Cs<sub>2</sub>PdCl<sub>4</sub> (cesium palladium chloride) (space group No. 139) | r2SCAN+rVV10 | unit-cell volume (Z = 2): 504.3 Å³ | volume per atom: 36.02 Å³
Sc<sub>3</sub>C<sub>2</sub> (scandium carbide) (space group No. 164) | OFR2 | unit-cell volume (5 atoms): 81.41 Å³
Dy2SmMn2Ge2 (space group Pbcm) | DFT-PBE | unit cell volume: 599.2 Å³ | number of atoms in the cell: 28
intermetallic Ti<sub>4</sub>Mo (space group No. 69) | DFT-r2SCAN | conventional cell volume: 339.8 Å³ | number of atoms in the cell: 20
intermetallic TaPd<sub>6</sub>Cu<sub>5</sub> (space group No. 65) | PET-OMAD-S (machine-learned potential) | unit cell volume (Z = 2): 323.5 Å³
intermetallic Dy<sub>2</sub>Cu<sub>2</sub>In (space group No. 127) | DFT-r2SCAN | volume of the unit cell: 207.4 Å³ | number of formula units Z: 2
Sb<sub>6</sub>O<sub>7</sub>(SO<sub>4</sub>)<sub>2</sub> (space group No. 37) | DFT-r2SCAN | unit cell volume: 1363 Å³ | number of atoms in the cell: 92
Hf<sub>6</sub>AlSiC<sub>4</sub> (space group No. 187) | PET-OMat-S (machine-learned potential) | conventional cell volume: 180.3 Å³ | number of atoms in the cell: 12 | volume per atom: 15.03 Å³
TaNb4N5 (space group Amm2) | OFR2 | unit cell volume: 215.2 Å³ | number of formula units Z: 2
LaYCo<sub>2</sub>Si<sub>4</sub> (lanthanum yttrium cobalt silicide) (space group No. 6) | DFT-r2SCAN | volume of the conventional unit cell (8 atoms): 136.2 Å³
Sb<sub>2</sub>N<sub>4</sub>Se<sub>3</sub>S (space group No. 8) | r2SCAN+D3(BJ) | unit cell volume (20 atoms): 495.0 Å³
Na<sub>4</sub>H<sub>3</sub>F (space group No. 139) | DFT-HSE06 | cell volume: 215.1 Å³ | number of atoms in the cell: 16 | volume per atom: 13.44 Å³